Computed values

DFT (r2SCAN) predicts that TlScSiSeS3 (space group P21) has a total magnetic moment of 0.00 μB per formula unit.

hybrid DFT (HSE06) gives Cu4GeSiO8 (space group I-4) (remark: another spin order may be lower) a net magnetic moment of 4.00 μB/formula unit.

HSEsol predicts that MgIn2SnAs4 (magnesium indium tin arsenide) (space group I-42m) has a magnetic moment per formula unit of 0.00 μB.

DFT (LDA) predicts that FeCoNi2 (space group Pmm2) (remark: another spin order may be lower) has a magnetic moment of 5.44 μB/formula unit.

PBE0 predicts that BaPb2F6 (barium lead fluoride) (space group P3) has a net moment of 0.00 μB/formula unit.

DFT-PBE predicts that Fe6ZnSi (iron zinc silicide) (space group P2/m) (remark: another spin order may be lower) has a total spin moment per formula unit of 13.28 μB.

HSEsol predicts that LiCu2AsS4 (space group I-4) has a total magnetic moment of 0.00 μB per formula unit.

r2SCAN+U predicts that ZnV7O17 (zinc vanadium oxide) (space group P2) (remark: the magnetic order is undecided) has a magnetic moment per formula unit of 3.0 μB.